DFT results

* Sr2Si2Se5 [P21/c, monoclinic], P substituting for Se, site 4e at 0.09 0.08 0.94: DFT-HSE06 (+1/-1) charge transition level above the VBM 0.99 eV, (+1/-1) charge transition level below the CBM 1.86 eV
* titanite-type CaAlSiO4F, N substituting for O, site 8f at 0.1 0.21 0.61: DFT-HSE06 (0/-1) charge transition level above the VBM 2.84 eV, (0/-1) charge transition level below the CBM 4.43 eV
* Sr3Ga4O9 [P-1, triclinic], interstitial Ga: DFT-HSE06 (+3/+1) charge transition level above the VBM 2.57 eV, (+3/+1) charge transition level below the CBM 2.12 eV
* AgCuIn2S4 [I-42m, tetragonal], H interstitial: DFT-HSE06 (+1/0) charge transition level above the VBM 1.07 eV, (+1/0) charge transition level below the CBM 0.01 eV
* wolframite-type ScNbO4 [P2/c, monoclinic], interstitial Nb: DFT-HSE06 (remark: further charges may be stable) (+1/0) charge transition level above the VBM 4.04 eV, (+1/0) charge transition level below the CBM 1.17 eV, (0/-1) charge transition level above the VBM 4.18 eV, (0/-1) charge transition level below the CBM 1.03 eV
* MgCd4Se5 [I-4, tetragonal], Se on the Cd site: DFT-HSE06 (+2/+1) charge transition level above the VBM 0.31 eV, (+2/+1) charge transition level below the CBM 1.63 eV, (+1/0) charge transition level above the VBM 0.59 eV, (+1/0) charge transition level below the CBM 1.34 eV, (0/-1) charge transition level above the VBM 1.78 eV, (0/-1) charge transition level below the CBM 0.16 eV
* LiGeBO4 [I-4, tetragonal], Ge on the Li site: r2SCAN with HSE06 band edges (remark: further charges may be stable) (+3/+1) charge transition level above the VBM 2.24 eV, (+3/+1) charge transition level below the CBM 4.55 eV, (+1/-1) charge transition level above the VBM 4.80 eV, (+1/-1) charge transition level below the CBM 1.99 eV
* amorphous Hf2Si2O5N2, Mo on Hf's site, mean over sites: DFT-HSE06 (remark: this method failed its lab check in oxides; a learned potential made the glass) (+2/+1) charge transition level above the VBM 1.01 eV, (+2/+1) charge transition level below the CBM 3.38 eV, (+1/0) charge transition level above the VBM 1.81 eV, (+1/0) charge transition level below the CBM 2.58 eV, (0/-1) charge transition level above the VBM 2.83 eV, (0/-1) charge transition level below the CBM 1.56 eV
* CaGeO3 garnet, Al substituting for Ge, site 8d at 0 0 0.5: r2SCAN with HSE06 band edges (remark: further charges may be stable) (0/-1) charge transition level above the VBM 1.17 eV, (0/-1) charge transition level below the CBM 3.41 eV
* Y3CuGeS7 [P63, hexagonal], Ge-site vacancy: DFT-HSE06 (remark: further charges may be stable) (-2/-4) charge transition level above the VBM 1.76 eV, (-2/-4) charge transition level below the CBM 1.10 eV
* ErBi2O4Cl [P4/mmm, tetragonal], S substituting for Cl: DFT-HSE06 (remark: 4f levels left out) (0/-1) charge transition level above the VBM 1.05 eV, (0/-1) charge transition level below the CBM 1.40 eV
* Ag2BeGeS4 [I-4], interstitial H: DFT-HSE06 (+1/-1) charge transition level above the VBM 1.87 eV, (+1/-1) charge transition level below the CBM 0.79 eV
* CsCdP3O9 [Pnma, orthorhombic], Cs on the Cd site: DD-RSH-CAM (remark: further charges may be stable) (0/-1) charge transition level above the VBM 2.79 eV, (0/-1) charge transition level below the CBM 6.77 eV
* 4H-SiC [P63mc, hexagonal], Al substituting for Si neighboring Al substituting for Si: DFT-r2SCAN (0/-1) charge transition level above the VBM 0.06 eV, (-1/-2) charge transition level above the VBM 0.58 eV
* HgZnTe2 [P-4m2], N on Te's site: DFT-HSE06 (0/-1) charge transition level above the VBM 0.02 eV, (0/-1) charge transition level below the CBM 0.95 eV
* BaSrTi2O6 [I4mm, tetragonal], Ti-site vacancy: r2SCAN with HSE06 band edges (remark: By its imaginary polar vibration the perfect crystal would distort at 0 K, and these numbers are for the undistorted form) (+2/+1) charge transition level above the VBM 0.60 eV, (+2/+1) charge transition level below the CBM 2.74 eV, (+1/0) charge transition level above the VBM 0.97 eV, (+1/0) charge transition level below the CBM 2.37 eV, (0/-4) charge transition level above the VBM 1.05 eV, (0/-4) charge transition level below the CBM 2.28 eV
* Mg2TeSe [P3m1, trigonal], Gd substituting for Mg, site 1a at 0 0 0: r2SCAN+rVV10 with HSE06 band edges (remark: further charges may be stable; 4f levels left out) (+1/0) charge transition level above the VBM 2.44 eV, (+1/0) charge transition level below the CBM 0.22 eV
* Bi3In4S10 [P-1, triclinic], Bi-site vacancy, site 2i at 0.08 0.25 0.12: DFT-HSE06 (remark: further charges may be stable) (+3/+1) charge transition level above the VBM 0.35 eV, (+3/+1) charge transition level below the CBM 1.23 eV, (+1/-1) charge transition level above the VBM 0.65 eV, (+1/-1) charge transition level below the CBM 0.93 eV
* YAG (Y3Al5O12), Ti substituting for Al, site 16a at 0 0 0: DD-RSH-CAM (+1/0) charge transition level above the VBM 4.87 eV, (+1/0) charge transition level below the CBM 3.28 eV, (0/-1) charge transition level above the VBM 7.07 eV
* SrAu2SnSe4 [I222, orthorhombic], Au-site vacancy: r2SCAN+rVV10 with HSE06 band edges (0/-1) charge transition level above the VBM 0.04 eV, (0/-1) charge transition level below the CBM 1.27 eV
* Zn2P2S6 [C2/m, monoclinic], H interstitial: DD-RSH-CAM (+1/-1) charge transition level above the VBM 2.06 eV, (+1/-1) charge transition level below the CBM 1.65 eV
* sinoite (Si2ON2), C substituting for O: DFT-HSE06 (+2/+1) charge transition level above the VBM 0.49 eV, (+2/+1) charge transition level below the CBM 6.09 eV, (+1/0) charge transition level above the VBM 0.72 eV, (+1/0) charge transition level below the CBM 5.87 eV, (0/-1) charge transition level above the VBM 3.43 eV, (0/-1) charge transition level below the CBM 3.15 eV
* Mg4HgS5 [R3m, rhombohedral], S-site vacancy, site 3a at 0 0 0.95: DD-RSH-CAM (remark: further charges may be stable) (+2/0) charge transition level above the VBM 1.38 eV, (+2/0) charge transition level below the CBM 1.78 eV, (0/-2) charge transition level above the VBM 2.82 eV, (0/-2) charge transition level below the CBM 0.34 eV
* Rb2Li2SiO4 [P-1], interstitial O: DFT-HSE06 (remark: further charges may be stable) (+1/0) charge transition level above the VBM 0.46 eV, (+1/0) charge transition level below the CBM 5.26 eV, (0/-2) charge transition level above the VBM 3.65 eV, (0/-2) charge transition level below the CBM 2.08 eV
* α-Al2O3 [R-3c, rhombohedral], Be substituting for Al: r2SCAN with HSE06 band edges (0/-1) charge transition level above the VBM 2.13 eV, (0/-1) charge transition level below the CBM 5.96 eV
* AuGeAs [C2], C on As's site: r2SCAN with HSE06 band edges (0/-1) charge transition level above the VBM 0.00 eV, (0/-1) charge transition level below the CBM 0.45 eV
* defect spinel Zn2Ti3O8, interstitial O: r2SCAN with HSE06 band edges (+1/0) charge transition level above the VBM 1.27 eV, (+1/0) charge transition level below the CBM 3.14 eV, (0/-2) charge transition level above the VBM 2.91 eV, (0/-2) charge transition level below the CBM 1.50 eV
* CdI2-type HfS2, Nb substituting for Hf: DFT-HSE06 (+1/0) charge transition level above the VBM 0.96 eV, (+1/0) charge transition level below the CBM 0.92 eV, (0/-1) charge transition level above the VBM 1.44 eV, (0/-1) charge transition level below the CBM 0.44 eV
* MgHg2S3 [Cmc21, orthorhombic], Hg-site vacancy: r2SCAN+rVV10 with HSE06 band edges (remark: further charges may be stable) (+4/+3) charge transition level above the VBM 0.13 eV, (+4/+3) charge transition level below the CBM 1.62 eV, (+3/+2) charge transition level above the VBM 0.18 eV, (+3/+2) charge transition level below the CBM 1.57 eV, (+2/0) charge transition level above the VBM 0.77 eV, (+2/0) charge transition level below the CBM 0.98 eV
* InGaAs2 [I-42d, tetragonal], Ni substituting for Ga: r2SCAN+rVV10 with HSE06 band edges (0/-1) charge transition level above the VBM 0.43 eV, (0/-1) charge transition level below the CBM 0.43 eV
* Zn2Sn2As3P [C2, monoclinic], Fe substituting for Sn: r2SCAN+rVV10 with HSE06 band edges (0/-1) charge transition level above the VBM 0.15 eV, (0/-1) charge transition level below the CBM 0.81 eV
* WS2 [P-6m2, hexagonal], N substituting for S, site 2h at 1/3 2/3 0.08: r2SCAN+rVV10 with HSE06 band edges (remark: further charges may be stable) (0/-1) charge transition level above the VBM 0.28 eV, (0/-1) charge transition level below the CBM 1.40 eV